First-principles data

## YCoGe3 (yttrium cobalt germanide) (Cmmm)
r2SCAN results
absorption of a small sphere in water (400 to 700 nm): 12 μm²/μm³
absorption of a small sphere in water (700 to 1350 nm): 6.9 μm²/μm³

## C15H18ClIN2O2Pt (P-1)
r²SCAN+rVV10 results
quadrupole coupling size (Cl): 48.0 MHz
highest NQR line (Cl): 24.0 MHz

## La3Pd2In9 intermetallic (Immm)
r2SCAN results
elastic constant (C11): 124 GPa
elastic constant (C12): 54.2 GPa
elastic constant (C13): 42.3 GPa
elastic constant (C22): 77.2 GPa
elastic constant (C23): 44.1 GPa
elastic constant (C33): 119 GPa

## Hf3Mo3AsP2 (P-62m)
r2SCAN results
formation energy: -0.9 eV/atom

## SrPbF4 (strontium lead fluoride) (R-3m)
PBEsol results
hole mass (harmonic mean over directions): 4.766 m_e
shear modulus (Hill average): 28.67 GPa
Young's modulus (Hill average): 76.32 GPa
elastic constant C11: 112.2 GPa
elastic constant C12: 55.59 GPa

## RuAl(110)/Mo5Si3(110)
r²SCAN+rVV10 results
work of separation: 4.65 J/m²
shortest distance across: 2.41 Å
contact potential: 0.279 eV

## LaHf4Se8 (R-3m)
r²SCAN+rVV10 results
mean Bader charge (La): 1.77 e
mean Bader charge (Hf): 1.93 e
mean Bader charge (Se): -1.19 e

## marcasite-type ruthenium diphosphide
HSE06 with spin–orbit coupling results
undoped Seebeck coefficient (a, 600 K): 128 μV/K
undoped Seebeck coefficient (a, 900 K): 52 μV/K
undoped Seebeck coefficient (b, 600 K): 725 μV/K
undoped Seebeck coefficient (b, 900 K): 521 μV/K
undoped Seebeck coefficient (c, 600 K): 196 μV/K
undoped Seebeck coefficient (c, 900 K): 76 μV/K